DFT results

Compound, Space group, Method, Remark, Pockels coefficient (r63) [pm/V], Pockels coefficient (r32) [pm/V]
Ga₂TiO₅, #4, r2SCAN meta-GGA, signs depend on the cell's orientation, 0.15, -0.05